First-principles data

compound & symmetry & method & result \\
\hline
Re2P & Pnma & DFT-r2SCAN & cell volume (Z = 4) 163.7 Å³ \\
CSi3 & P2_1/m & DFT (LDA) & cell volume V 117.8 Å³; number of formula units Z 2; volume per atom 14.72 Å³ \\
SnHf2Se6 & C2/m & BEEF-vdW & unit cell volume (18 atoms) 519.5 Å³ \\
NbScGe & P4/nmm & DFT-r2SCAN & volume of the conventional unit cell (Z = 2) 114.2 Å³ \\
NbSr2Rb3O6 & C2/m & r²SCAN+rVV10 & conventional cell volume (Z = 2) 411.1 Å³; volume per atom 17.13 Å³ \\
PtNi2Mn & P4/mmm & DFT-r2SCAN & cell volume 50.20 Å³; number of formula units Z 1 \\
Ti2Pd2Cu2InAl & P-4m2 & DFT-r2SCAN & cell volume 119.7 Å³; number of formula units Z 1 \\
ZnCa3O4 & P4/mmm & DFT-r2SCAN & unit-cell volume (8 atoms) 102.6 Å³; volume per atom 12.83 Å³ \\
Ti5Sn3C & P63/mcm & DFT-r2SCAN & volume of the conventional unit cell (Z = 2) 305.3 Å³ \\
ZrCrCs2N4 & I-4 & DFT-PBE & conventional cell volume (16 atoms) 330.7 Å³ \\
Al3P2As & Pmn21 & DFT-r2SCAN & unit-cell volume 256.0 Å³; number of formula units Z 2 \\
MgCd2ZnTe4 & P3m1 & DFT-PBEsol & unit cell volume 259.7 Å³; number of atoms in the cell 8 \\
Ga6Pt3NiLa & P-6m2 & DFT-HSE06 & unit-cell volume (11 atoms) 183.2 Å³; volume per atom 16.66 Å³ \\
Cu3O2 & R-3m & DFT-r2SCAN & cell volume V (hexagonal axes) 188.2 Å³; number of atoms in the cell 15 \\
BaSe & Pm-3m & DFT-r2SCAN & unit cell volume 62.95 Å³; number of formula units Z 1; volume per atom 31.48 Å³ \\
ZnLiZrSc & P4mm & DFT-PBEsol & unit cell volume 74.57 Å³; number of formula units Z 1; volume per atom 18.64 Å³ \\
Zn3Y & Pnma & DFT-r2SCAN & volume of the conventional unit cell 288.5 Å³; number of atoms in the cell 16 \\
Zn6Te5O & Pm & DFT-HSE06 & volume of the unit cell 309.4 Å³; number of formula units Z 1; volume per atom 25.79 Å³ \\
CrRuO4 & P2/c & PBE+U & cell volume V (12 atoms) 124.3 Å³; volume per atom 10.36 Å³ \\
NiAs-type SnIr & - & DFT-PBE & cell volume V (4 atoms) 79.41 Å³; volume per atom 19.85 Å³ \\
Na2Y14IrO14I14Br5 & P-1 & DFT-r2SCAN & volume of the conventional unit cell 1300 Å³; number of formula units Z 1; volume per atom 25.99 Å³ \\
Pb2Ca2AsP & P4mm & DFT-r2SCAN & unit-cell volume 169.0 Å³; number of formula units Z 1 \\
BeSb2 & C2/c & r²SCAN+rVV10 & cell volume V 1246 Å³; number of atoms in the cell 48 \\
NbSnBaN3 & Pna2_1 & DFT-r2SCAN & volume of the conventional unit cell (24 atoms) 469.4 Å³ \\